When tetragonal Bi2Sr4S (No. 139) is calculated with r²SCAN+rVV10, the cell volume V is 523.9 Å³ and the number of atoms in the cell is 14.

We ran Stillinger-Weber (force field) on orthorhombic Zn4HgSSe4 (No. 22) and found that its conventional cell volume is 928.8 Å³ and its number of formula units Z is 4.

When Mn (Im-3m) is calculated with PBE (remark: not the ground state), the cell volume (2 atoms) is 21.87 Å³.

We ran HSE06 on orthorhombic Sn2GaNiAg2La3 (No. 38) and found that its unit-cell volume (Z = 2) is 433.1 Å³.

When rhombohedral Os2LiKO6 (No. 146) is calculated with r2SCAN, the conventional cell volume (hexagonal axes) is 1210 Å³ and the number of formula units Z is 9.

We ran r²SCAN+rVV10 on tetragonal NbAu2AgTe4 (No. 111) and found that its conventional cell volume (Z = 1) is 243.8 Å³.

When delta′-NbN (P63/mmc) is calculated with CHGNet 0.3.0 (machine-learned potential), the volume of the conventional unit cell (4 atoms) is 43.43 Å³.

We ran PET-OMat-S (machine-learned potential) on tetragonal Ag (No. 139) and found that its volume of the unit cell is 35.83 Å³ and its number of atoms in the cell is 2.

When tetragonal Cd5Se4Te (No. 119) is calculated with r²SCAN+rVV10, the unit-cell volume is 595.2 Å³, the number of formula units Z is 2 and the volume per atom is 29.76 Å³.

When tetragonal NiSe (No. 136) is calculated with PBEsol, the cell volume V (8 atoms) is 147.0 Å³.

We ran r²SCAN+rVV10 on PbHfCl6 (P-31c) and found that its volume of the conventional unit cell is 436.0 Å³ and its number of formula units Z is 2.

When Tl2ZnSiS4 (C2/m) is calculated with MACE-MPA-0 (machine-learned potential), the unit-cell volume (16 atoms) is 368.6 Å³.

When c-BP is calculated with r²SCAN+rVV10, the cell volume V (Z = 4) is 92.88 Å³.

When Mo2Rh (Cmme) is calculated with r2SCAN, the conventional cell volume is 181.0 Å³, the number of atoms in the cell is 12 and the volume per atom is 15.08 Å³.

When monoclinic Fe2KCsS4 (No. 5) is calculated with r²SCAN+rVV10, the volume of the conventional unit cell (16 atoms) is 427.8 Å³.

We ran PBEsol on CdIn2Se3S (P1) and found that its volume of the conventional unit cell (Z = 1) is 192.3 Å³ and its volume per atom is 27.48 Å³.

When tetragonal AuCuAg4N2Te8 (No. 81) is calculated with PET-MAD-S 1.6 (machine-learned potential), the volume of the conventional unit cell is 420.9 Å³ and the number of atoms in the cell is 16.

When monoclinic MoRuNb2 (No. 12) is calculated with r2SCAN, the unit cell volume (Z = 2) is 129.3 Å³ and the volume per atom is 16.17 Å³.

When orthorhombic Pb2AgAu2Ni3 (No. 38) is calculated with PBEsol, the volume of the unit cell (16 atoms) is 280.2 Å³.

When Ba2Mg5Zn5 (Pmmm) is calculated with r2SCAN, the unit cell volume is 289.0 Å³, the number of atoms in the cell is 12 and the volume per atom is 24.08 Å³.

We ran PBEsol on cubic TiZrBa2O6 (No. 225) and found that its cell volume V is 540.5 Å³ and its number of formula units Z is 4.

We ran PBEsol on La2Be30Si3 (P-6) and found that its unit cell volume is 355.2 Å³ and its number of atoms in the cell is 35.

We ran PBE on tetragonal NaInS (No. 123) and found that its volume of the unit cell is 83.82 Å³ and its number of atoms in the cell is 3.

We ran r2SCAN on monoclinic ZnNa2SiO4 (No. 7) and found that its volume of the conventional unit cell is 199.4 Å³, its number of atoms in the cell is 16 and its volume per atom is 12.46 Å³.